Calculated properties

Formula	Symmetry	Method	Result
Pb3Zr2TiO9	Cm	DFT-r2SCAN	largest longitudinal e 6.74 C/m²; size of hydrostatic d 20.4 pC/N; largest longitudinal g 114 mV m/N; largest thickness coupling k2 33.8 %; largest shear thickness coupling k2 63.2 %; largest clamped film e31f 10.3 C/m²
GaSnBr3	R3c	r2SCAN+rVV10	hole mass (in the ab plane) 0.96 m_e; hole mass (along c) 5.4 m_e